DFT results

Ag2Cr2GeS6 (space group C2/m) / r²SCAN and HSE06 / strongest infrared line wavenumber: 305 1/cm / IR intensity of the most intense mode: 651 km/mol / total IR intensity: 2527 km/mol / highest polar LO phonon frequency: 413 1/cm
BaSn2S5 (space group Pccn) / r²SCAN+rVV10 and r²SCAN / strongest infrared line wavenumber: 241 1/cm / IR intensity of the most intense mode: 423 km/mol / total IR intensity: 2850 km/mol / highest polar LO phonon frequency: 358 1/cm
Ba4TiSb4 (space group P42/nmc) / r²SCAN+rVV10 and r²SCAN / strongest infrared line wavenumber: 95 1/cm / IR intensity of the most intense mode: 506 km/mol / total IR intensity: 1992 km/mol / highest polar LO phonon frequency: 269 1/cm
kyanite-type Al2GeO5 (space group P-1) / r²SCAN / strongest infrared line wavenumber: 466 1/cm / IR intensity of the most intense mode: 727 km/mol / total IR intensity: 6012 km/mol / highest polar LO phonon frequency: 936 1/cm